Simulation summary

Within r²SCAN, La2Ni4InGa [P-3m1] is found to have a 5d-projected local density of states at the Fermi level per eV per lanthanum atom of 0.63, a 4f-projected local density of states at the Fermi level per eV per lanthanum atom of 0.089, a 3d-projected local density of states at the Fermi level per eV per nickel atom of 0.49, a 5s-projected local density of states at the Fermi level per eV per indium atom of 0.034, a 5p-projected local density of states at the Fermi level per eV per indium atom of 0.62 and a 4s-projected local density of states at the Fermi level per eV per gallium atom of 0.030.
Sc2Ru5AlSi2 [P4/mbm] was studied in r²SCAN, where its 3d-projected local density of states at the Fermi level per eV per scandium atom equals 0.33, its 4d-projected local density of states at the Fermi level per eV per ruthenium atom equals 0.87, its 3p-projected local density of states at the Fermi level per eV per aluminum atom equals 0.18 and its 3p-projected local density of states at the Fermi level per eV per silicon atom equals 0.11.
Ti3VNi12 [P4/mmm] was studied in r²SCAN, where its 3d-projected local density of states at the Fermi level per eV per titanium atom equals 0.14, its 3d-projected local density of states at the Fermi level per eV per vanadium atom equals 1.54 and its 3d-projected local density of states at the Fermi level per eV per nickel atom equals 0.14.
Y2Fe5Co12 [R-3m] was studied in r²SCAN, where its 4d-projected local density of states at the Fermi level per eV per yttrium atom equals 0.45, its 3d-projected local density of states at the Fermi level per eV per iron atom equals 0.51 and its 3d-projected local density of states at the Fermi level per eV per cobalt atom equals 0.83.
Y4NiPt3 [Pm] was studied in r²SCAN, where its 4d-projected local density of states at the Fermi level per eV per yttrium atom equals 0.75, its 3d-projected local density of states at the Fermi level per eV per nickel atom equals 0.31 and its 5d-projected local density of states at the Fermi level per eV per platinum atom equals 0.11.
LaMg5Ag4 [P4/mmm] was studied in r²SCAN, where its 5d-projected local density of states at the Fermi level per eV per lanthanum atom equals 1.68, its 4f-projected local density of states at the Fermi level per eV per lanthanum atom equals 0.20 and its 4d-projected local density of states at the Fermi level per eV per silver atom equals 0.028.
Within r²SCAN, Ta7Ir6B8 [P6/m] is found to have a 5d-projected local density of states at the Fermi level per eV per tantalum atom of 0.47, a 5d-projected local density of states at the Fermi level per eV per iridium atom of 0.44 and a 2p-projected local density of states at the Fermi level per eV per boron atom of 0.092.
CrNiSb2 [P-3m1] was studied in r²SCAN, where its 3d-projected local density of states at the Fermi level per eV per chromium atom equals 0.47, its 3d-projected local density of states at the Fermi level per eV per nickel atom equals 0.50, its 5s-projected local density of states at the Fermi level per eV per antimony atom equals 0.075 and its 5p-projected local density of states at the Fermi level per eV per antimony atom equals 0.28.
Within r²SCAN, Ca6AgAu3 [P21/m] is found to have a 3d-projected local density of states at the Fermi level per eV per calcium atom of 0.55, a 4d-projected local density of states at the Fermi level per eV per silver atom of 0.031 and a 5d-projected local density of states at the Fermi level per eV per gold atom of 0.035.
CaRh2In5 [Immm] was studied in r²SCAN, where its 3d-projected local density of states at the Fermi level per eV per calcium atom equals 0.25, its 4d-projected local density of states at the Fermi level per eV per rhodium atom equals 0.50, its 5s-projected local density of states at the Fermi level per eV per indium atom equals 0.042 and its 5p-projected local density of states at the Fermi level per eV per indium atom equals 0.31.
Within r²SCAN, SrPd3CuB [P6/mmm] is found to have a 4d-projected local density of states at the Fermi level per eV per strontium atom of 0.19, a 4d-projected local density of states at the Fermi level per eV per palladium atom of 0.13, a 3d-projected local density of states at the Fermi level per eV per copper atom of 0.076 and a 2p-projected local density of states at the Fermi level per eV per boron atom of 0.30.
Mg2InN [R-3m] was studied in r²SCAN, where its 5s-projected local density of states at the Fermi level per eV per indium atom equals 0.082, its 5p-projected local density of states at the Fermi level per eV per indium atom equals 0.59 and its 2p-projected local density of states at the Fermi level per eV per nitrogen atom equals 0.095.